DFT results

r2SCAN gives Ru2NbAl (P4/mmm) an interband ε2 (0.5 eV) of 7.9, an interband ε2 (0.75 eV) of 25, an interband ε2 (1 eV) of 18, an interband ε2 (1.25 eV) of 19, an interband ε2 (1.5 eV) of 20 and an interband ε2 (2 eV) of 25.
r2SCAN gives Ca3Mg4 (I4/mmm) an interband ε2 (0.5 eV) of 54, an interband ε2 (0.75 eV) of 41, an interband ε2 (1 eV) of 35, an interband ε2 (1.25 eV) of 22, an interband ε2 (1.5 eV) of 18 and an interband ε2 (2 eV) of 10.